Computed values

compound, symmetry, functional, "E_mix (ref. GaP and GaN, both F4̄3m) [meV atom⁻¹]"
Ga₄P₃N, P4̄3m, PBEsol, 153.3